Computed values

At the HSE06@PBE level, Ag₃AsSe₃ in R3c shows a calculated lowest direct band-gap energy E_dir of 1.790 eV.